Calculated properties

Calculations on Ta2NbSb (space group P42/mmc) with DFT-HSE06 (remark: doubtful: it includes the strain energy of another functional's geometry) yield a formation energy from the elements of -0.31 eV/atom.
Calculations on Ba2Sr5Sb3O2 (space group I4/mmm) with r2SCAN+rVV10 yield a formation energy from the elements of -1.86 eV/atom.
Calculations on NbTiRuC (space group P-6m2) with DFT-PBEsol yield a formation energy from the elements of -0.51 eV/atom.
With PET-MAD-S 1.6+D3(BJ) (machine-learned potential), we obtain for Na2TiF6 (space group P-31m) a formation energy from the elements of -3.49 eV/atom.
Calculations on Sr3Sn2MoO9 (space group C2/m) with r2SCAN+U yield a formation energy from the elements of -2.55 eV/atom.
Calculations on LaIrIn4Ga (space group P4/mmm) with DFT-r2SCAN yield a formation energy from the elements of -0.50 eV/atom.
With DFT-r2SCAN, we obtain for MoCoPt2 (space group C2/m) a formation energy from the elements of -0.26 eV/atom.
With r2SCAN+rVV10, we obtain for AgMgGaTe3 (space group Cm) a formation energy from the elements of -0.51 eV/atom.